Computed values

- C<sub>6</sub>H<sub>15</sub>BaO<sub>13</sub>P<sub>3</sub> in P-1: r²SCAN+rVV10 ΔE<sub>hull</sub> 96 meV/atom, atomization energy per atom 4.68 eV per atom, theoretical density 2.31 g/cm^3
- Al<sub>2</sub>HfO<sub>8</sub>Sr<sub>3</sub> in P-3m1: r2SCAN ΔE<sub>hull</sub> 68 meV/atom, atomization energy per atom 6.31 eV per atom, theoretical density 5.35 g/cm^3, E<sub>form</sub> (SOC) -3.332 eV per atom
- LaTe<sub>3</sub>TlZn in Cmcm: r²SCAN+rVV10 ΔE<sub>hull</sub> 31 meV/atom, atomization energy per atom 3.66 eV per atom, theoretical density 6.49 g/cm^3, E<sub>form</sub> (SOC) -0.998 eV per atom
- Co2CrO5 in C2/c: r²SCAN+U ΔE<sub>hull</sub> 96 meV/atom, theoretical density 5.72 g/cm^3